{"formula": "Zr4CoGa12", "sg": "Im-3m, No. 229", "xc": "DFT (r2SCAN)", "interband ε2 (0.5 eV)": 94, "interband ε2 (0.75 eV)": 46, "interband ε2 (1 eV)": 51, "interband ε2 (1.25 eV)": 42, "interband ε2 (1.5 eV)": 27, "interband ε2 (2 eV)": 19}
{"formula": "Ta4Nb4Pd", "sg": "I4/mmm, No. 139", "xc": "DFT (r2SCAN)", "interband ε2 (0.5 eV)": 116, "interband ε2 (0.75 eV)": 72, "interband ε2 (1 eV)": 53, "interband ε2 (1.25 eV)": 43, "interband ε2 (1.5 eV)": 35, "interband ε2 (2 eV)": 23}
{"formula": "Hf3Ir2Zn", "sg": "P4/mmm, No. 123", "xc": "DFT (r2SCAN)", "interband ε2 (0.5 eV)": 37, "interband ε2 (0.75 eV)": 35, "interband ε2 (1 eV)": 33, "interband ε2 (1.25 eV)": 26, "interband ε2 (1.5 eV)": 29, "interband ε2 (2 eV)": 19}
{"formula": "β1-divanadium hydride", "xc": "DFT (r2SCAN)", "interband ε2 (3 eV)": 22, "interband ε2 (5 eV)": 7.6}
{"formula": "Ag2GaSn", "sg": "P4/mmm", "xc": "DFT (r2SCAN)", "interband ε2 (0.5 eV)": 79, "interband ε2 (0.75 eV)": 20, "interband ε2 (1 eV)": 11, "interband ε2 (1.25 eV)": 9.2, "interband ε2 (1.5 eV)": 12, "interband ε2 (2 eV)": 15}
{"formula": "BaSrIn", "sg": "Pnma, No. 62", "xc": "DFT (r2SCAN)", "interband ε2 (0.5 eV)": 32, "interband ε2 (0.75 eV)": 30, "interband ε2 (1 eV)": 21, "interband ε2 (1.25 eV)": 19, "interband ε2 (1.5 eV)": 21, "interband ε2 (2 eV)": 12}
{"formula": "Sc8Ru2Ga", "sg": "Imm2", "xc": "DFT (r2SCAN)", "interband ε2 (0.5 eV)": 47, "interband ε2 (0.75 eV)": 39, "interband ε2 (1 eV)": 26, "interband ε2 (1.25 eV)": 23, "interband ε2 (1.5 eV)": 22, "interband ε2 (2 eV)": 22}
{"formula": "La4Pd3Ge", "sg": "Pmm2, No. 25", "xc": "DFT (r2SCAN)", "interband ε2 (3 eV)": 11, "interband ε2 (5 eV)": 7.2}
{"formula": "Ca3Au2Sb2", "sg": "C2/m, No. 12", "xc": "r2SCAN+rVV10", "interband ε2 (3 eV)": 9.4, "interband ε2 (5 eV)": 6.5}
{"formula": "Ti2CoAl3", "sg": "P63/mmc", "xc": "DFT (r2SCAN)", "interband ε2 (0.5 eV)": 44, "interband ε2 (0.75 eV)": 54, "interband ε2 (1 eV)": 37, "interband ε2 (1.25 eV)": 29, "interband ε2 (1.5 eV)": 30, "interband ε2 (2 eV)": 23}
{"formula": "Ag2AuF", "sg": "P4/mmm", "xc": "DFT (r2SCAN)", "interband ε2 (0.5 eV)": 0.02, "interband ε2 (0.75 eV)": 7.4, "interband ε2 (1 eV)": 12, "interband ε2 (1.25 eV)": 8.1, "interband ε2 (1.5 eV)": 3.8, "interband ε2 (2 eV)": 1.8}
{"formula": "CrFe2Ni", "sg": "I-4m2, No. 119", "xc": "DFT (r2SCAN)", "interband ε2 (0.5 eV)": 41, "interband ε2 (0.75 eV)": 45, "interband ε2 (1 eV)": 32, "interband ε2 (1.25 eV)": 34, "interband ε2 (1.5 eV)": 32, "interband ε2 (2 eV)": 33}
{"formula": "Ca3In2Si4", "sg": "C2/m, No. 12", "xc": "DFT (r2SCAN)", "interband ε2 (0.5 eV)": 16, "interband ε2 (0.75 eV)": 9.1, "interband ε2 (1 eV)": 12, "interband ε2 (1.25 eV)": 16, "interband ε2 (1.5 eV)": 23, "interband ε2 (2 eV)": 24}
{"formula": "Rh2ZnSn4", "sg": "R-3m, No. 166", "xc": "DFT (r2SCAN)", "interband ε2 (0.5 eV)": 73, "interband ε2 (0.75 eV)": 49, "interband ε2 (1 eV)": 34, "interband ε2 (1.25 eV)": 25, "interband ε2 (1.5 eV)": 14, "interband ε2 (2 eV)": 13}
{"formula": "Ti2RhPd", "sg": "I4/mmm, No. 139", "xc": "DFT (r2SCAN)", "interband ε2 (0.5 eV)": 76, "interband ε2 (0.75 eV)": 45, "interband ε2 (1 eV)": 40, "interband ε2 (1.25 eV)": 34, "interband ε2 (1.5 eV)": 29, "interband ε2 (2 eV)": 16}
{"formula": "Ir6Sn5B2", "sg": "P-62m", "xc": "DFT (r2SCAN)", "interband ε2 (3 eV)": 13, "interband ε2 (5 eV)": 12}
{"formula": "Ta2W3", "sg": "P4/mmm", "xc": "DFT (r2SCAN)", "interband ε2 (3 eV)": 18, "interband ε2 (5 eV)": 21}
{"formula": "Ta2VRu", "sg": "P4/mmm, No. 123", "xc": "DFT (r2SCAN)", "interband ε2 (3 eV)": 20, "interband ε2 (5 eV)": 15}
{"formula": "YTi2Ru3", "sg": "P4/mmm", "xc": "DFT (r2SCAN)", "interband ε2 (3 eV)": 26, "interband ε2 (5 eV)": 12}
{"formula": "LaGa5", "sg": "I4/mmm, No. 139", "xc": "DFT (r2SCAN)", "interband ε2 (3 eV)": 22, "interband ε2 (5 eV)": 6.9}
{"formula": "La6BiAs3P2", "sg": "C2/m, No. 12", "xc": "r2SCAN+rVV10", "interband ε2 (0.5 eV)": 7.6, "interband ε2 (0.75 eV)": 11, "interband ε2 (1 eV)": 10, "interband ε2 (1.25 eV)": 9.2, "interband ε2 (1.5 eV)": 9.0, "interband ε2 (2 eV)": 8.1}
{"formula": "LaNiGa", "sg": "P21/c, No. 14", "xc": "DFT (r2SCAN)", "interband ε2 (3 eV)": 15, "interband ε2 (5 eV)": 7.3}
{"formula": "La6Si2Te3S", "sg": "C2/m, No. 12", "xc": "r2SCAN+rVV10", "interband ε2 (3 eV)": 7.8, "interband ε2 (5 eV)": 8.5}
{"formula": "La2Ir4InSi3", "sg": "P-4m2, No. 115", "xc": "DFT (r2SCAN)", "interband ε2 (3 eV)": 14, "interband ε2 (5 eV)": 9.0}